Calculated properties

Formula; Space group; Case; Method; Remark; Result
monoclinic ZrO2; -; In on the Zr site; hybrid DFT (HSE06); -; "defect magnetic moment μ in the q = 0 state 1 μB; defect magnetic moment μ in the q = -1 state 0 μB"
alpha-Al2O3; -; defect pair of Zr on the Al site and C on the Al site; hybrid DFT (HSE06); "C_Al–Zr_Al(-3) has rearranged away from the named sites; the host may rearrange around C_Al–Zr_Al(-3)"; defect magnetic moment μ in the q = -3 state 1 μB
alpha-CaF2; -; Y on the Ca site; hybrid DFT (HSE06); the host may rearrange around Y_Ca(-1); defect magnetic moment μ in the q = -1 state 0 μB
CuAu-I ordered InGaAs2; P-4m2; S on As's site next to Si on Ga's site, an ordered alloy; hybrid DFT (HSE06); -; defect magnetic moment μ in the q = +2 state 0 μB